Simulation summary

According to r²SCAN+U, CoPO4 (I-4) has a density ρ of 2.78 g/cm^3.